DFT results

Crystal & Symmetry & Case & Method & Remark & γ$_{surf}$ [J/m2] \\
\hline
rhombohedral PdAu & R-3m & (11-20) slab, 9.9 Å film & r2SCAN & doubtful: it includes the strain energy of another functional's geometry & 1.44 \\
orthorhombic Mo$_2$C & - & (010) slab, 6.1 Å film & revPBE & doubtful: it includes the strain energy of another functional's geometry & 2.96 \\
CsLuS2 & R-3m & (11-20) surface, 6.0 Å film & r2SCAN & - & 0.66 \\
TaN & P-62m & (10-10) surface, 16.5 Å film & AM05 & doubtful: it includes the strain energy of another functional's geometry & 3.10 \\
cubic Ba$_3$Ir$_4$Sb$_4$ & I-43m & (411) slab & r2SCAN+rVV10 & - & 0.80 \\
tetragonal MgHg$_2$Te$_3$ & I-4m2 & (100) slab, 9.2 Å film & PBE & doubtful: it includes the strain energy of another functional's geometry & 0.16 \\
trigonal Na$_3$TaI$_2$F$_6$ & P-3 & (01-12) slab & r2SCAN+rVV10 & - & 0.19 \\
tetragonal Ba$_2$HfO$_4$ & I4/mmm & (001) slab, 6.8 Å film & PBE & - & 0.49 \\